Formula & Space group & Functional & Result \\
\hline
tetragonal BaZnGe$_3$ & I4mm, #107 & HSE06 hybrid DFT & volume of the conventional unit cell (10 atoms) 226.8 Å³ \\
inverse perovskite Sr$_3$GeO & Pnma, #62 & PET-OMat-S+D3(BJ) (machine-learned potential) & volume of the conventional unit cell 509.3 Å³; number of atoms in the cell 20; volume per atom 25.47 Å³ \\
Ba2FeNbO6 & P4/mmm & SevenNet-l3i5 (machine-learned potential) & volume of the conventional unit cell (Z = 1) 140.1 Å³ \\
monoclinic Ga$_3$AlP$_2$Sb$_2$ & Cm, #8 & r2SCAN meta-GGA & volume of the conventional unit cell 393.5 Å³; number of formula units Z 2 \\
Sr2ThS3 & P63/mmc & r2SCAN+rVV10 & volume of the conventional unit cell (12 atoms) 306.7 Å³ \\
hexagonal HfMo$_6$P$_4$ & P$\bar{6}$m2, #187 & r2SCAN meta-GGA & volume of the conventional unit cell 162.1 Å³; number of atoms in the cell 11; volume per atom 14.74 Å³ \\
orthorhombic InSnSb$_2$ & Cmmm, #65 & r2SCAN meta-GGA & volume of the conventional unit cell 229.8 Å³; number of formula units Z 2; volume per atom 28.72 Å³ \\
monoclinic Hf$_4$V & C2/m, #12 & DFT (PBEsol) & volume of the conventional unit cell 199.8 Å³; number of formula units Z 2 \\